| compound | space group | method | elastic constant (C11) [GPa] | elastic constant (C12) [GPa] | elastic constant (C13) [GPa] | elastic constant (C22) [GPa] | elastic constant (C23) [GPa] | elastic constant (C33) [GPa] |
|---|---|---|---|---|---|---|---|---|
| Y₃Ir₄P₄ | Immm, no. 71 | r2SCAN | 254 | 116 | 117 | 321 | 114 | 318 |